First-principles data

Crystal; Symmetry; Functional; Energy above hull [meV/atom]; Cohesive energy [eV/atom]; Density [g/cm³]; Formation energy with spin-orbit coupling [eV/atom]
CaHgTi2O6; C2/c; DFT-r2SCAN; 55; 5.65; 4.99; -2.753
LaNiSb; F-43m, no. 216; DFT-r2SCAN; 88; 4.64; 7.37; -0.935